formula & symmetry & system & theory & remark & result \\
\hline
HfMoS3Te & P3m1 & +0.8% biaxial strain in the (0001) plane & HSE06 & - & density of states within about 0.2 eV of the Fermi level 0.234 states/eV per atom \\
ZrPt$_8$ & I4/mmm, no. 139 & in the WPt$_8$ lattice & PBEsol & - & density of states within about 0.2 eV of the Fermi level 0.878 states/eV per atom \\
RhCo$_3$Ag$_3$Au & P-4m2, no. 115 & in the RhCo$_3$Ag$_3$Cu lattice & r²SCAN & doubtful: it relaxed to a cell whose proportions differ from the given one's by over 8% & density of states within about 0.2 eV of the Fermi level 0.628 states/eV per atom; spin polarisation near the Fermi level -58.70 %; largest spin moment on one atom 2.105 μB \\
Hf$_2$CSn MAX phase & - & sheared by +6.75% between the [1-100] and [0001] axes & LDA & - & density of states within about 0.2 eV of the Fermi level 0.389 states/eV per atom \\
Gd$_2$Pt$_5$Si$_2$ & P4/mmm, no. 123 & - & PBEsol & - & density of states within about 0.2 eV of the Fermi level 0.417 states/eV per atom; spin polarisation near the Fermi level -8.40 %; shear modulus (Hill average) 58.21 GPa; Young's modulus (Hill average) 156.7 GPa; elastic constant C11 225.2 GPa; elastic constant C12 116.1 GPa \\
ZrSnSSe$_3$ & Cm, no. 8 & - & r2SCAN+D3(BJ)-ATM & - & density of states within about 0.2 eV of the Fermi level 0.141 states/eV per atom \\
W$_2$Mo$_2$Ir$_3$Pt & Cmm2, no. 35 & - & r²SCAN & - & density of states within about 0.2 eV of the Fermi level 0.513 states/eV per atom \\
RuCo$_2$Cu & I-4m2, no. 119 & - & r²SCAN & - & density of states within about 0.2 eV of the Fermi level 0.493 states/eV per atom; mean Fermi velocity 4.412 10⁵ m/s; spin polarisation near the Fermi level -17.14 %; largest spin moment on one atom 2.084 μB \\